When Ag<sub>2</sub>ZnI<sub>4</sub> (silver zinc iodide) (space group Pmn2<sub>1</sub>, No. 31) is calculated with DFT-HSE06, the theoretical band gap is 3.20 eV. When RbAgCu<sub>2</sub>I<sub>4</sub> (rubidium silver copper iodide) (space group I222, No. 23) is calculated with DFT-HSE06, the theoretical band gap is 3.44 eV. When NaBa6GdZr2Ti6O24 (space group Cm) is calculated with DFT-HSE06, the theoretical band gap is 3.88 eV. When ZrSeTe (space group I2<sub>1</sub>2<sub>1</sub>2<sub>1</sub>, No. 24) (-0.5% uniaxial strain along [010]) is calculated with DFT-r2SCAN, the theoretical band gap is 1.25 eV.